| formula | symmetry | case | method | remark | Fermi velocity averaged over the Fermi surface [10⁵ m/s] |
|---|---|---|---|---|---|
| Ba₂RhAu | R3m, No. 160 | - | SCAN | doubtful | 1.938 |
| HfRu₂Cu | P4/mmm, No. 123 | P = 12 GPa | DFT-LDA | doubtful | 3.597 |